Calculated properties

## body-centered cubic Ta
LDA results
volume of the unit cell (2 atoms): 34.45 Å³

## Ni2AgSn4 (R-3m)
PBEsol results
unit cell volume (hexagonal axes, Z = 3): 408.6 Å³
volume per atom: 19.46 Å³